DFT results

1. hexagonal Al3AuLa3Si2 (space group P-62m, hexagonal): LAK unit cell volume (9 atoms) 209.0 Å³